rev-vdW-DF2 run on orthorhombic silicon disulfide, under uniaxial strain of -0.5% in the [100] direction finished: lowest Γ-point phonon frequency excluding acoustic modes (imaginary reported as negative) = 85.62 cm⁻¹
MACE-MPA-0 (machine-learned potential) run on MoNi₃ in R3̄m finished: lowest Γ-point phonon frequency excluding acoustic modes (imaginary reported as negative) = 73.71 cm⁻¹
r2SCAN run on Sr₂OTe in P4/nmm finished: lowest Γ-point phonon frequency excluding acoustic modes (imaginary reported as negative) = 49.45 cm⁻¹, lattice thermal conductivity at 300 K, averaged over x, y and z = 4.222 W m⁻¹ K⁻¹, κph(300 K) perpendicular to the c axis = 4.751 W m⁻¹ K⁻¹, κL along the c axis at 300 K = 3.165 W m⁻¹ K⁻¹, mean κ_lat of the monoisotopic crystal at T = 300 K = 4.280 W m⁻¹ K⁻¹
optPBE-vdW run on InGaSe2Te in Cm, -2.25% biaxial strain in the (001) plane finished: lowest Γ-point phonon frequency excluding acoustic modes (imaginary reported as negative) = 11.56 cm⁻¹
r2SCAN run on ordered Si₀.₂₅Ge₀.₇₅O₂ in P4̄, (001) in-plane biaxial strain of -2.4% finished: lowest Γ-point phonon frequency excluding acoustic modes (imaginary reported as negative) = 50.19 cm⁻¹
r2SCAN run on Ta₂Ir in I4/mmm, using the Zr₂Ir cell parameters finished: lowest Γ-point phonon frequency excluding acoustic modes (imaginary reported as negative) = 34.94 cm⁻¹
SevenNet-l3i5 (machine-learned potential) run on ScCoC2 in Amm2 finished: lowest Γ-point phonon frequency excluding acoustic modes (imaginary reported as negative) = 185.8 cm⁻¹
PBEsol run on Pb4SSe2Te in R3m, +3% biaxial strain in the (11-20) plane finished: lowest Γ-point phonon frequency excluding acoustic modes (imaginary reported as negative) = 29.36 cm⁻¹
SevenNet-0 (machine-learned potential) run on ordered Hf₀.₅Zr₁.₅Pd in P4mm, at p = 8 GPa finished: lowest Γ-point phonon frequency excluding acoustic modes (imaginary reported as negative) = 52.62 cm⁻¹
PBEsol run on SrBiSe3 in C2/m finished: lowest Γ-point phonon frequency excluding acoustic modes (imaginary reported as negative) = 43.09 cm⁻¹, ⟨ε∞⟩ = 12.24, static refractive index n(0) averaged over directions = 3.499
PBEsol run on Mg₄La₂PtAg in Amm2 finished: lowest Γ-point phonon frequency excluding acoustic modes (imaginary reported as negative) = 61.34 cm⁻¹
GFN1-xTB (tight binding) run on InGa5P6 in R3 finished: lowest Γ-point phonon frequency excluding acoustic modes (imaginary reported as negative) = 65.53 cm⁻¹
PET-OMAD-S (machine-learned potential) run on TiIrRhIn in I4̄m2, (001) in-plane biaxial strain of +0.5% finished: lowest Γ-point phonon frequency excluding acoustic modes (imaginary reported as negative) = 137.1 cm⁻¹
PET-OMat-S (machine-learned potential) run on IrNiIn₄ in P4/mmm finished: lowest Γ-point phonon frequency excluding acoustic modes (imaginary reported as negative) = 79.28 cm⁻¹
SevenNet-l3i5 (machine-learned potential) run on Ta2Nb2Pt in Cm finished: lowest Γ-point phonon frequency excluding acoustic modes (imaginary reported as negative) = 85.29 cm⁻¹
r2SCAN run on In₃SeS in P2/m finished: lowest Γ-point phonon frequency excluding acoustic modes (imaginary reported as negative) = 29.23 cm⁻¹